Simulation summary

monoclinic Al2O3(100)/tetragonal CuGaTe2(103) junction | r2SCAN+rVV10 | work of separation 0.31 J/m² | shortest distance across 2.03 Å | interface dipole -0.34 eV
cubic NaBr(110)/tetragonal La2O2Te(103) junction | r2SCAN+rVV10 | work of separation 0.580 J/m² | shortest distance across 2.34 Å | interface dipole -0.162 eV
bct In(001)/wurtzite-kesterite Ag2ZnSiS4(010) junction | r2SCAN+rVV10 (remark: this method failed a lab check: work of separation) | work of separation 0.537 J/m²
cubic FeNi3(111)/cubic Laves phase MgCu2(111) junction | r2SCAN+rVV10 | work of separation 3.76 J/m² | shortest distance across 2.47 Å | contact potential 0.68 eV
Pnnm NiSb2(101) on R-3c TeO3(12-32) | r2SCAN+rVV10 (remark: this method failed a lab check: work of separation) | work of separation 1.59 J/m²
rhombohedral LaAlO3(10-14)/tetragonal Ga2AsP(112) [zincblende (110)] junction | r2SCAN+rVV10 | work of separation 1.59 J/m² | shortest distance across 1.94 Å | interface dipole -1.88 eV
cubic SrS(100)/rhombohedral SrNiF6(11-20) junction | r2SCAN+rVV10 | work of separation 1.15 J/m² | shortest distance across 2.32 Å | interface dipole -2.92 eV
P63/m PrBr3(10-10) on P63/mmc WSe2(0001) | r2SCAN+rVV10 | work of separation 0.18 J/m² | shortest distance across 3.50 Å | interface dipole -0.05 eV
D019 Ti3Al(0001)/rhombohedral Sb2Te2Se(0001) junction | r2SCAN+rVV10 (remark: this method failed a lab check: work of separation) | work of separation 1.43 J/m²
rhombohedral CdCN2(01-12)/tetragonal PdSe(110) junction | r2SCAN+rVV10 | work of separation 0.31 J/m² | shortest distance across 2.73 Å
α-ZnAl2S4(110)/rhombohedral B(11-20) junction | r2SCAN+rVV10 | work of separation 2.24 J/m² | shortest distance across 1.87 Å | interface dipole 0.107 eV
cubic La2Hf2O7(110)/cubic YNiBi(110) junction | r2SCAN+rVV10 | work of separation 0.93 J/m² | shortest distance across 1.99 Å | interface dipole -1.70 eV
Nb(110) on HfO2(210) (polar orthorhombic hafnia structure) | r2SCAN+rVV10 (remark: this method failed a lab check: a work of adhesion's change between two substrates) | work of separation 1.73 J/m² | work of adhesion (at most twice the metal's surface energy) 1.73 J/m² | contact angle 108 degrees
cubic MgSe2(110)/cubic SrO(100) junction | r2SCAN+rVV10 | work of separation 0.655 J/m² | shortest distance across 1.86 Å | interface dipole 1.97 eV
I4/mcm Ta2B(001) on P4/mmm CoPt(001) | r2SCAN+rVV10 | work of separation 6.09 J/m² | shortest distance across 2.69 Å | contact potential -0.37 eV
cubic CdTe(110)/cubic Na2Se(110) junction | r2SCAN+rVV10 | work of separation 0.76 J/m² | shortest distance across 2.72 Å | interface dipole 1.38 eV
cubic InAs(110)/chalcopyrite CuAlTe2(110) junction | r2SCAN+rVV10 | work of separation 1.19 J/m² | shortest distance across 2.34 Å | interface dipole -0.15 eV
tetragonal Mo2N(101)/rhombohedral YOF(0001) junction | r2SCAN+rVV10 (remark: this method failed a lab check: work of separation) | work of separation 0.82 J/m²
cubic ScS(100)/B1 MgO(100) junction | r2SCAN+rVV10 (remark: this method failed a lab check: work of separation) | work of separation 0.50 J/m²
half-Heusler YPtSb(110)/tetragonal SnO2(100) junction | r2SCAN+rVV10 | work of separation 1.67 J/m² | shortest distance across 2.05 Å | interface dipole -2.16 eV
monoclinic Ga2O3(100)/monoclinic Li3TaO4(001) junction | r2SCAN+rVV10 | work of separation 1.84 J/m² | shortest distance across 1.94 Å | interface dipole 0.554 eV
MgAgAs-type HoAuSn(110)/cubic BP(110) junction | r2SCAN+rVV10 | work of separation 1.85 J/m² | shortest distance across 2.45 Å | interface dipole -1.21 eV
hexagonal InN(11-20)/rhombohedral BaTiO3(11-20) junction | r2SCAN+rVV10 | work of separation 1.30 J/m² | shortest distance across 2.09 Å | interface dipole 0.524 eV
monoclinic AlGa3N4(010) [wurtzite (11-20)]/orthorhombic InGaN2(010) [wurtzite (10-10)] junction | r2SCAN+rVV10 | work of separation 2.03 J/m² | shortest distance across 1.55 Å | interface dipole -0.39 eV
body-centered cubic Mo(110)/trigonal MgCl2(0001) junction | r2SCAN+rVV10 (remark: this method failed a lab check: work of separation) | work of separation 0.28 J/m²
monoclinic CuAl(001)/TaN(10-10) [P-6m2] junction | r2SCAN+rVV10 | work of separation 2.86 J/m² | shortest distance across 1.91 Å | contact potential -1.37 eV
face-centered cubic Ag(100)/B1 LiF(100) junction | r2SCAN+rVV10 (remark: this method failed a lab check: work of separation) | work of separation 0.470 J/m²
NaCl-type TbAs(100)/tetragonal PdS(001) junction | r2SCAN+rVV10 (remark: this method failed a lab check: work of separation) | work of separation 1.34 J/m²
monoclinic AlGa3N4(010) [wurtzite (11-20)]/α-B6O(01-12) junction | r2SCAN+rVV10 | work of separation 3.63 J/m² | shortest distance across 1.52 Å | interface dipole -0.74 eV
zircon-type NbBO4(110)/CrVO4-type InVO4(001) junction | r2SCAN+rVV10 | work of separation 1.57 J/m² | shortest distance across 1.98 Å | interface dipole 1.68 eV
cubic Mg2Sn(110)/cubic BP(110) junction | r2SCAN+rVV10 | work of separation 1.31 J/m² | shortest distance across 2.41 Å | interface dipole -1.06 eV
face-centered cubic Au(111)/hexagonal LaCu2(0001) junction | r2SCAN+rVV10 | work of separation 2.57 J/m² | shortest distance across 2.55 Å | contact potential 0.912 eV